First-principles data

RbB2NbO6 (No. 148)
functional: r²SCAN
total (electronic + ionic) dielectric constant: 11.4

NdCuIn3 (No. 107)
functional: GGA-PBEsol
ρ: 7.973 g/cm³
mean NN distance: 2.703 angstrom
a-axis lattice constant: 4.481 angstrom
c-axis length: 11.46 angstrom
average distance from the In site to its first coordination shell: 2.946 angstrom

SrGa3Ge (No. 107), wavelength: 633, thickness: 10
functional: r2SCAN+rVV10, from the optical spectrum
conduction-electron plasma energy: 5.30 eV

dicalcium silicate (No. 57)
functional: r²SCAN
G-modulus: 50 GPa
E: 130 GPa
lab value: Ca2SiO4 (phase not stated): Young's modulus 140 GPa

N3 Sc1 W1 (R3c), Eu substituting for Sc, in equilibrium with the host's decomposition products
functional: r2SCAN with HSE06 band edges
remark: further charges may be stable
defect formation energy ΔHD,q (q = -1, EF = EV): 2.42 eV

SrCu6Sb2 (No. 123)
functional: r²SCAN
ε2^inter(3 eV): 9.3
ε2^inter(5 eV): 6.3

Sc3ZrAs4 (No. 65)
functional: r²SCAN
ε1 at 633 nm: 10
imaginary permittivity ε″ at 633 nm: 11

YZr2Co2 (No. 139)
functional: r²SCAN
remark: The state that began with all its spins parallel has lost its moments, and lies 2.8 meV per spin above this order in r2SCAN, which is far less than parallel spins do in the model. So its spins don't follow the model, and none of these values can be relied on
spin wave (SW) bandwidth WSW: 186 meV